DFT results

Calculations on a substitutional nickel impurity at the tungsten site (Ni_W) in rhombohedral tricalcium tungstate (R-3) (Wyckoff site 3a, x = 0, y = 0, z = 0) with r²SCAN with HSE06 band edges yield an emission linewidth at room temperature for electron capture by the -1 charge state of 0.59 eV.
With r²SCAN, we obtain for monoclinic gallium titanium oxide Ga2Ti2O7 (P2_1/c) a me* along b of 3.2 m₀, an effective electron mass at 11° to the a* axis of 3.2 m₀ and an electron effective mass at 11° from the c axis of 12 m₀.
Calculations on orthorhombic hafnium titanium arsenide Hf3Ti4As4 (Immm) with r²SCAN yield a DOS(EF) (with SOC) of 0.49 per eV per atom.
With DD-RSH-CAM, we obtain for RbLiS (F-43m) a calculated minimum vertical band gap of 4.557 eV.
Calculations on monoclinic magnesium titanium nitride MgTi2N (C2/m) with PET-OMat-S (machine-learned potential) (remark: doubtful) yield a cell volume per atom of 14.7 Å³/atom.
With PET-OMAD-S (machine-learned potential), we obtain for tetragonal intermetallic TaRh4Al5 (P4/mmm) a cell volume per atom of 13.7 Å³/atom.
Calculations on conduction-band electrons in cubic sodium barium bismuth oxide NaBa4Bi3O12 (Im-3m) with r²SCAN+SOC yield a Seebeck coefficient α for a doping density of 1e+18/cm³ at 900 K of -493 μV K⁻¹, a Seebeck coefficient α for a doping density of 1e+19/cm³ at 900 K of -303 μV K⁻¹ and a Seebeck coefficient α for a doping density of 1e+20/cm³ at 900 K of -131 μV K⁻¹.
With HSE06+D3, we obtain for rhombohedral Sc2GeTe4 (R-3m) (temperature: 300) a c-axis lattice thermal conductivity at room temperature from the Boltzmann transport equation with HSE06 of 1.69 W m⁻¹ K⁻¹.